SrPd₃Si₂ (space group P6/mmm, no. 191) | r2SCAN | Pd 4d orbital occupancy per atom: 9.3 | barycentre of the filled part of the Pd 4d band referenced to the Fermi energy: -3.94 eV | Si 3p orbital occupancy per atom: 3.0 | barycentre of the filled part of the Si 3p band referenced to the Fermi energy: -3.87 eV
Hg₂SnSiAs₄ (space group I-4, no. 82) | r²SCAN+rVV10 | mean atomic volume: 25.9 Å^3/atom
Al₆TeO₁₂ (space group R-3, no. 148) | HSE06+BSE | binding energy of the lowest Q = 0 exciton: 1.306 eV | lowest bright exciton energy: 4.802 eV | refractive index at 589 nm including excitonic effects: 1.864
amorphous Si₂₀.₆Sr₁₃.₉Ca₅.₂O₆₀.₃ | r²SCAN+rVV10 (remark: a learned potential made the glass) | density ρ: 3.375 g/cm³ | elastic modulus: 70.948 GPa | average cation coordination number: 5.258 | avg. bond length: 2.176 Å | formation energy E_f: -3.200 eV per atom